DFT results

Crystal & Symmetry & Case & expt. & Functional & Result \\
\hline
Y$_{3}$RuO$_{7}$ (yttrium ruthenium oxide) & Amm2 & - & - & DFT (r2SCAN) & energy separation to the next valence band of the same spin 0.02 eV \\
CaGeB$_{2}$O$_{6}$ & R-3 & boron vacancy & - & r²SCAN with HSE06 band edges & charge-state transition level (+/2+) referenced to the VBM 1.25 eV; charge-state transition level (+/2+) under the CBM 5.46 eV; charge-state transition level (-/+) referenced to the VBM 2.94 eV; charge-state transition level (-/+) under the CBM 3.76 eV; charge-state transition level (2-/-) referenced to the VBM 3.53 eV; charge-state transition level (2-/-) under the CBM 3.17 eV \\
MnMgTeO$_{6}$ & P-31c & - & - & r²SCAN+U & lattice vibrational free energy at 50 K 79 meV/atom; lattice vibrational free energy at 100 K 78 meV/atom; lattice vibrational free energy at 200 K 73 meV/atom; lattice vibrational free energy at 298 K 61 meV/atom; lattice vibrational free energy at 600 K -9 meV/atom; lattice vibrational free energy at 1000 K -156 meV/atom \\
intermetallic FeCo$_{5}$ & P4/mmm & - & - & PBEsol+SOC & calculated energy gap 0.0 eV \\
CaAg$_{2}$S$_{2}$ (calcium silver sulfide) & P-3m1 & - & - & r²SCAN+SOC & intrinsic σ/τ at 900 K 0.0042 ×10¹⁸ per Ω m s \\
CdMnI$_{4}$ (cadmium manganese iodide) & C2/m & - & - & r²SCAN+U+rVV10 shifted to the HSE06 gap & energy at which direct absorption first reaches 1 per micrometre 3.51 eV; calculated offset of the absorption onset above the band gap 0.61 eV; energy at which direct absorption first reaches 10 per micrometre 4.12 eV; optical absorption coefficient for vertical transitions at a wavelength of 589 nm 0.00 per μm; ideal PCE at 0.5 μm absorber thickness (direct transitions only) 1.4 % \\
Ba$_{6}$SbP$_{3}$ & P2$_{1}$/m & at 300 K & - & r²SCAN+rVV10 & cubic force at classical thermal amplitudes (% of harmonic) 20; 4ph percentage of the scattering rate of heat-carrying modes 6; coherences' conductivity κ$_{C}$ as a percentage of total lattice thermal conductivity 17 \\
Li2HfO3 & C2/c & interstitial O, in the growth that favours it most & - & r²SCAN with HSE06 band edges & E$_{f}$(q = +2, E$_{F}$ = E$_{VBM}$) 1.35 eV; E$_{f}$(q = +1, E$_{F}$ = E$_{VBM}$) 1.68 eV; E$_{f}$(q = 0, E$_{F}$ = E$_{VBM}$) 2.39 eV; E$_{f}$(q = -1, E$_{F}$ = E$_{VBM}$) 5.41 eV; E$_{f}$(q = -2, E$_{F}$ = E$_{VBM}$) 8.88 eV \\
SrNiCoF$_{6}$ (strontium nickel cobalt fluoride) & P-31c & - & - & r²SCAN+U & number of electrons in occupied 3d states per Ni atom 8.1; DOS-weighted average of E − E$_{VBM}$ over occupied Ni 3d states -2.42 eV; number of electrons in occupied 3d states per Co atom 7.1; DOS-weighted average of E − E$_{VBM}$ over occupied Co 3d states -2.03 eV; number of electrons in occupied 2p states per F atom 5.7; DOS-weighted average of E − E$_{VBM}$ over occupied F 2p states -3.82 eV \\
Ge$_{0.367}$Sn$_{0.633}$ & Fd-3m & configurationally random alloy & - & DFT (r2SCAN) & V/N 30 Å^3/atom \\
zircon (ZrSiO$_{4}$) & - & complex formed by nitrogen on the oxygen site and fluorine on the oxygen site & - & DFT (r2SCAN) & charge-state transition level (+/2+) referenced to the VBM 0.11 eV; charge-state transition level (0/+) referenced to the VBM 1.30 eV \\
Na$_{2}$Po$_{5}$ & C2/m & - & - & r²SCAN+rVV10 & Po–Po nearest-neighbor distance 3.12 angstrom; minimum Na–Po interatomic distance 3.34 angstrom \\
L21 MnPd$_{2}$Sb & - & - & - & DFT (r2SCAN) & mean net atomic charge of Pd from Bader analysis -0.56 e; mean net atomic charge of Mn from Bader analysis 0.92 e; mean net atomic charge of Sb from Bader analysis 0.21 e \\
L12 Pt$_{3}$Hf & Pm-3m & - & - & hybrid DFT (HSE06) & highest zone-center phonon frequency of the computed cell 191.3 cm^-1 \\
RhPt$_{14}$Sb (rhodium platinum antimonide) & Cmmm & - & - & DFT (r2SCAN) & N_4d(E$_{F}$) of Rh in states/(eV·Rh atom) 1.41; N_5d(E$_{F}$) of Pt in states/(eV·Pt atom) 0.99; N_5s(E$_{F}$) of Sb in states/(eV·Sb atom) 0.13; N_5p(E$_{F}$) of Sb in states/(eV·Sb atom) 0.17 \\
intermetallic MgZr$_{2}$Zn$_{2}$ & Cmmm & - & - & DFT (r2SCAN) & CIELAB lightness L* 80; CIE a* 2; b* (CIELAB color) 4; CIELAB chroma C* 5 \\
intermetallic Ga$_{12}$Al$_{6}$Sn & R-3m & - & - & DFT (r2SCAN) & number of electrons in occupied 5s states per Sn atom 1.3; centroid of the occupied Sn 5s PDOS (E$_{F}$ = 0) -6.96 eV; number of electrons in occupied 5p states per Sn atom 2.4; centroid of the occupied Sn 5p PDOS (E$_{F}$ = 0) -2.91 eV \\
Cu2NiSnS4 & Fmm2 & - & - & DFT (r2SCAN) & V/N 19 Å^3/atom \\
BaMoF$_{6}$ (barium molybdenum fluoride) & P-1 & - & - & r²SCAN+U & bulk modulus K 43 GPa \\
potassium azide (KN$_{3}$) & P4/mmm & - & KN3 (I4/mcm): formation enthalpy = -0.33 kcal/mol & DFT-LDA & formation energy from the elements -0.4 eV atom⁻¹ \\
tetragonal LaVO4 & I41/amd & - & - & DFT (r2SCAN) & c$_{v}$ at 298 K 0.445 J/g·K \\
Bi$_{2}$CuSe$_{4}$O$_{12}$ & P2$_{1}$/c & - & - & r²SCAN+U & absolute value of eQV_zz/h at the copper nucleus 68.4 MHz; highest Cu NQR frequency 34.2 MHz \\
K3La2AcSe6 & C2/m & - & - & r²SCAN+rVV10 & energy above hull (E$_{hull}$) 2 meV/atom; cohesive energy 4.70 eV atom⁻¹; volumetric mass density 4.66 g/cm^3; ΔE$_{f}$ with SOC -2.094 eV atom⁻¹ \\
NiPd4Ag & P4/mmm & - & - & DFT (r2SCAN) & ρ × λ (worst axis) 14.1 ×10⁻¹⁶ Ω m²; transport spin polarisation 19 % \\